Computed values

| formula | space group | functional | cell volume V [Å³] | number of formula units Z |
|---|---|---|---|---|
| Co24Pt5 | I-43m | r2SCAN meta-GGA | 674.5 | 2 |